Calculated properties

In4Te3S in Pm by MACE-MPA-0+D3(BJ) (machine-learned potential) => cell volume 267.0 Å³, number of formula units Z 1, volume per atom 33.38 Å³
tetragonal Zn₂MgSi₂O₇ in P4̄2₁m, No. 113 by rigid-ion Morse (force field) => volume of the conventional unit cell 318.1 Å³, number of atoms in the cell 24
orthorhombic CuSe₃Br in Pmna, No. 53 by rVV10 => unit-cell volume 522.8 Å³, number of atoms in the cell 20
cubic Sr₂ScAlO₆ in Fm3̄m, No. 225 by MACE-MPA-0 (machine-learned potential) => unit cell volume 511.9 Å³, number of formula units Z 4
monoclinic Sn₂PtS₆ in C2/m, No. 12 by optPBE-vdW => unit-cell volume 410.5 Å³, number of formula units Z 2, volume per atom 22.80 Å³
YBCO-124 (Ba2YCu4O8) by r2SCAN => unit-cell volume (Z = 2) 403.2 Å³
tetragonal V₄CuRe₃As₄ in I4mm, No. 107 by PBEsol => cell volume (Z = 2) 338.6 Å³
orthorhombic Ag₂CuSbSe₄ in Pmm2, No. 25 by PBEsol => cell volume V 199.7 Å³, number of atoms in the cell 8, volume per atom 24.96 Å³
tetragonal Sr₄As₂O in I4/mmm, No. 139 by MACE-MPA-0 (machine-learned potential) => unit cell volume (Z = 2) 390.5 Å³
rhombohedral InSbTe₃ in R3m, No. 160 by optB88-vdW => cell volume (hexagonal axes) 503.4 Å³, number of atoms in the cell 15
orthorhombic Zr₂Si₂CGe₃ in Cmm2, No. 35 by SOGGA => volume of the unit cell (Z = 2) 289.9 Å³
tetragonal BaMnAl₆ in P4/mmm, No. 123 by LDA => unit cell volume 156.4 Å³, number of formula units Z 1
Mg3HfBe2B26 in P-1 by r²SCAN+rVV10 => cell volume 265.6 Å³, number of formula units Z 1, volume per atom 8.300 Å³
triclinic CuMn₂Fe₃(PO₄)₆ in P1, No. 1 by r²SCAN+U => cell volume 425.5 Å³, number of atoms in the cell 36
triclinic Ag₂HgBr₂I₂ in P1, No. 1 by r2SCAN => unit-cell volume 245.9 Å³, number of atoms in the cell 7, volume per atom 35.13 Å³
cubic Ne (neon) in Pm3̄n, No. 223 by r²SCAN+D3(BJ) (remark: doubtful: two programs disagree under rVV10) => unit cell volume (8 atoms) 146.8 Å³, volume per atom 18.35 Å³
cubic CeOS in F4̄3m, No. 216 by MACE-MPA-0 (machine-learned potential) => conventional cell volume (Z = 4) 225.5 Å³
Fr4MnSb2Cl12 in R-3m by r²SCAN+U+rVV10 => volume of the conventional unit cell (hexagonal axes) 1794 Å³, number of atoms in the cell 57
MgZnO2 in R3m by PBE => conventional cell volume (hexagonal axes, 12 atoms) 149.6 Å³, volume per atom 12.47 Å³
trigonal WMoS₂Se₂ in P3m1, No. 156 by PBE+D3(BJ) => unit cell volume 111.0 Å³, number of formula units Z 1
WReB4 in Pmma by r2SCAN => cell volume V (Z = 2) 111.4 Å³
trigonal SrMg₂As₂ in P3̄m1, No. 164 by PBEsol+D3(BJ) => unit cell volume 119.2 Å³, number of atoms in the cell 5, volume per atom 23.85 Å³
rhombohedral Cu₃Al₂S₆ in R3, No. 146 by r2SCAN => volume of the unit cell (hexagonal axes) 635.1 Å³, number of formula units Z 3
cubic YMgNiCu in F4̄3m, No. 216 by r2SCAN => conventional cell volume 278.2 Å³, number of atoms in the cell 16
cubic PdSiTe in F4̄3m, No. 216 by HSE06 => unit cell volume (12 atoms) 252.3 Å³, volume per atom 21.02 Å³
hexagonal LaAgSb in P6₃/mmc, No. 194 by HSE06 => unit cell volume 159.0 Å³, number of formula units Z 2, volume per atom 26.51 Å³
orthorhombic MgCd₂S₃ in Immm, No. 71 by AM05 => conventional cell volume 231.0 Å³, number of formula units Z 2, volume per atom 19.25 Å³
monoclinic Nb₂TaSiGe₅ in C2, No. 5 by HSE06 => volume of the unit cell (18 atoms) 282.5 Å³, volume per atom 15.70 Å³
HfFeB4 in Cmmm by MACE-MPA-0 (machine-learned potential) => unit-cell volume (24 atoms) 204.5 Å³
orthorhombic Sc₂TeO₆ (scandium tellurate) in P2₁2₁2₁, No. 19 by r2SCAN => cell volume (Z = 4) 427.7 Å³
rhombohedral Ru₂CoNiSi₈ in R3m, No. 160 by PBEsol => volume of the unit cell (hexagonal axes) 493.9 Å³, number of formula units Z 3
Ti2Nb5B in Cmcm by PBEsol => volume of the unit cell 499.2 Å³, number of formula units Z 4